First-principles data

[SCAN+rVV10] Nb3VO10 in Pm (remark: doubtful: the cell and its end members may not have kept one structure): alloy formation enthalpy from the P21/m parent compounds V₂O₅ and Nb₂O₅ = 27.46 meV atom⁻¹